Zn2Sc2O5 (R3m) by DFT (r2SCAN) → total magnetic moment 0.00 μB per formula unit
HgPtSe (#216) by r2SCAN+rVV10 → total magnetic moment 0.00 μB per formula unit
CrTiO4 (#14) by r2SCAN+U → total magnetic moment 2.00 μB per formula unit
Fe5Pt4Ni (#123) by DFT (PBEsol) (remark: another spin order may be lower) → total magnetic moment 16.09 μB per formula unit
Sr2La2CuTi3O12 (#123) by r2SCAN+U → total magnetic moment 0.00 μB per formula unit
Fe3CoB2 (#42) by DFT (r2SCAN) → total magnetic moment 8.34 μB per formula unit
V6Ru5Rh (C2/m) by DFT (r2SCAN) → total magnetic moment 0.00 μB per formula unit
HfTiSi4O12 (C2) by hybrid DFT (HSE06) → total magnetic moment 0.00 μB per formula unit
BaSrIrH5 (P-4m2) by DFT (r2SCAN) → total magnetic moment 0.00 μB per formula unit
Mg6GaO8 (#225) by DFT (r2SCAN) → total magnetic moment 1.00 μB per formula unit
Mg3Te2Se (Cmc21) by r2SCAN+rVV10 → total magnetic moment 0.00 μB per formula unit
RbZnCoF6 (Imma) by DFT (r2SCAN) → total magnetic moment 0.00 μB per formula unit
Li2AlBO4 (#82) by r2SCAN+U → total magnetic moment 0.00 μB per formula unit
ZnSnF4 (C2/c) by DFT (r2SCAN) → total magnetic moment 0.00 μB per formula unit
Mg2Pd2GeTe (P-4m2) by r2SCAN+rVV10 → total magnetic moment 0.00 μB per formula unit
La2TeCl2 (#166) by r2SCAN+rVV10 → total magnetic moment 0.00 μB per formula unit
AcPbGe (Cmcm) by DFT (r2SCAN) → total magnetic moment 0.00 μB per formula unit
Mn2Pt3Ni3 (#47) by DFT (PBE) → total magnetic moment 9.22 μB per formula unit
TiAgCo4 (F-43m) by DFT (PBEsol) (remark: doubtful; another spin order may be lower) → total magnetic moment 4.48 μB per formula unit
Sc2TiTe4 (#65) by DFT (r2SCAN) (remark: another spin order may be lower) → total magnetic moment 1.5 μB per formula unit
NaPtPb2 (#63) by r2SCAN-L → total magnetic moment 0.00 μB per formula unit
Pt3PdCo4 (P4mm) by PBEsol+SOC (remark: another spin order may be lower) → total magnetic moment 8.4 μB per formula unit
Na5Cr3O8 (#5) by r2SCAN+U → total magnetic moment 7.00 μB per formula unit
NbVO4F2 (P3) by r2SCAN+rVV10 → total magnetic moment 0.00 μB per formula unit